A (10-10) film of Fe2Ge (about 11 Å thick, with Ni for the outermost Fe) was studied in PBEsol, where its magnetic moment per atom equals 1.21 μB/atom.